Calculated properties

With r2SCAN, we obtain for MoNbZr2C4 (R3m) a second-order elastic constant C11 of 511 GPa, a second-order elastic constant C12 of 141 GPa, a second-order elastic constant C13 of 171 GPa, a second-order elastic constant C33 of 502 GPa, a second-order elastic constant C44 of 212 GPa and a second-order elastic constant C14 of -26.8 GPa.